DFT results

When rhombohedral CaCoY<sub>2</sub> (space group R3m) is calculated with r2SCAN meta-GGA, the density is 3.83 g/cm³, the cohesive energy is 3.59 eV/atom and the states at Fermi level is 0.908 per eV per atom.